DFT results

RPA@r²SCAN run on ZnPo (space group Fm-3m) finished: E − EZB = 231.4 meV per atom